First-principles data

Within r2SCAN, Ni4IrN (Cmmm) is found to have a largest local moment of 0.93 Bohr magnetons, a net magnetization of 0.00 T, a magnitude of the spin polarization at the Fermi level of 0.00 % and an energy gain of the FM state over the most stable alternative spin configuration of -7 meV per magnetic atom.